Within AMSET (on r²SCAN's bands), Al4 C4 Ca1 Mg1 [P-3m1, #164] (wavelength: 405, thickness: 400, diameter: 20, bias: 0.8, gap: HSE06, bands: semilocal, shift: 0.2) (remark: with an input set by hand) is found to have an electron mobility (μe) in the PD of 214.3 cm²/(V s) and a μp in the photodiode of 73.9 cm²/(V s).